Computed values

monoclinic BiInLi₂Te₄ in P2/m, No. 10 by HISS+SOC => theoretical smallest direct gap 0.683 eV